First-principles data

We ran r2SCAN on ScCoZn (Pnma) and found that its N_3d(E$_F$) of Sc in states/(eV·Sc atom) is 0.54, its N_3d(E$_F$) of Co in states/(eV·Co atom) is 0.57 and its N_3d(E$_F$) of Zn in states/(eV·Zn atom) is 0.011.
When LaPd$_2$Ge$_3$ (I4/mmm) is calculated with r2SCAN, the N_5d(E$_F$) of La in states/(eV·La atom) is 0.74, the N_4f(E$_F$) of La in states/(eV·La atom) is 0.10, the N_4d(E$_F$) of Pd in states/(eV·Pd atom) is 0.28, the N_4s(E$_F$) of Ge in states/(eV·Ge atom) is 0.043 and the N_4p(E$_F$) of Ge in states/(eV·Ge atom) is 0.37.
When Hf4C2BiP (P-6m2) is calculated with r2SCAN, the N_5d(E$_F$) of Hf in states/(eV·Hf atom) is 0.55, the N_2p(E$_F$) of C in states/(eV·C atom) is 0.091, the N_6s(E$_F$) of Bi in states/(eV·Bi atom) is 0.059, the N_6p(E$_F$) of Bi in states/(eV·Bi atom) is 0.54 and the N_3p(E$_F$) of P in states/(eV·P atom) is 0.11.
We ran r2SCAN on Ti3CuAl3Ge2 (P-62m) and found that its N_3d(E$_F$) of Ti in states/(eV·Ti atom) is 0.88, its N_3d(E$_F$) of Cu in states/(eV·Cu atom) is 0.026, its N_3p(E$_F$) of Al in states/(eV·Al atom) is 0.057, its N_4s(E$_F$) of Ge in states/(eV·Ge atom) is 0.001 and its N_4p(E$_F$) of Ge in states/(eV·Ge atom) is 0.028.
When YSbTe (I4/mmm) is calculated with r2SCAN+rVV10, the N_4d(E$_F$) of Y in states/(eV·Y atom) is 0.050, the N_5s(E$_F$) of Sb in states/(eV·Sb atom) is 0.018, the N_5p(E$_F$) of Sb in states/(eV·Sb atom) is 0.17, the N_5s(E$_F$) of Te in states/(eV·Te atom) is 0.002 and the N_5p(E$_F$) of Te in states/(eV·Te atom) is 0.14.
When ZrTi3Pd2 (P4mm) is calculated with r2SCAN, the N_4d(E$_F$) of Zr in states/(eV·Zr atom) is 0.69, the N_3d(E$_F$) of Ti in states/(eV·Ti atom) is 0.78 and the N_4d(E$_F$) of Pd in states/(eV·Pd atom) is 0.28.
When Ru$_2$InSn (P4/mmm) is calculated with r2SCAN, the N_4d(E$_F$) of Ru in states/(eV·Ru atom) is 0.45, the N_5s(E$_F$) of In in states/(eV·In atom) is 0.033, the N_5p(E$_F$) of In in states/(eV·In atom) is 0.10, the N_5s(E$_F$) of Sn in states/(eV·Sn atom) is 0.037 and the N_5p(E$_F$) of Sn in states/(eV·Sn atom) is 0.095.
We ran r2SCAN+rVV10 on AgZr$_4$Se$_8$ (R-3m) and found that its N_4d(E$_F$) of Ag in states/(eV·Ag atom) is 0.036, its N_4d(E$_F$) of Zr in states/(eV·Zr atom) is 0.95 and its N_4p(E$_F$) of Se in states/(eV·Se atom) is 0.10.
We ran r2SCAN on Nb$_2$Ru$_5$GaSi$_2$ (P4/mbm) and found that its N_4d(E$_F$) of Nb in states/(eV·Nb atom) is 0.62, its N_4d(E$_F$) of Ru in states/(eV·Ru atom) is 0.27, its N_4s(E$_F$) of Ga in states/(eV·Ga atom) is 0.007, its N_4p(E$_F$) of Ga in states/(eV·Ga atom) is 0.036 and its N_3p(E$_F$) of Si in states/(eV·Si atom) is 0.053.
We ran r2SCAN+rVV10 on Sr3Zn2Bi4 (C2/m) and found that its N_4d(E$_F$) of Sr in states/(eV·Sr atom) is 0.10, its N_3d(E$_F$) of Zn in states/(eV·Zn atom) is 0.006, its N_6s(E$_F$) of Bi in states/(eV·Bi atom) is 0.008 and its N_6p(E$_F$) of Bi in states/(eV·Bi atom) is 0.28.
When KPuTeCl$_2$ (Cmcm) is calculated with r2SCAN+rVV10, the N_6d(E$_F$) of Pu in states/(eV·Pu atom) is 0.015, the N_5f(E$_F$) of Pu in states/(eV·Pu atom) is 0.34, the N_5s(E$_F$) of Te in states/(eV·Te atom) is 0.00, the N_5p(E$_F$) of Te in states/(eV·Te atom) is 0.005 and the N_3p(E$_F$) of Cl in states/(eV·Cl atom) is 0.001.
When CaIr$_2$GeSi (I4mm) is calculated with r2SCAN, the N_3d(E$_F$) of Ca in states/(eV·Ca atom) is 0.19, the N_5d(E$_F$) of Ir in states/(eV·Ir atom) is 0.23, the N_4s(E$_F$) of Ge in states/(eV·Ge atom) is 0.029, the N_4p(E$_F$) of Ge in states/(eV·Ge atom) is 0.19 and the N_3p(E$_F$) of Si in states/(eV·Si atom) is 0.14.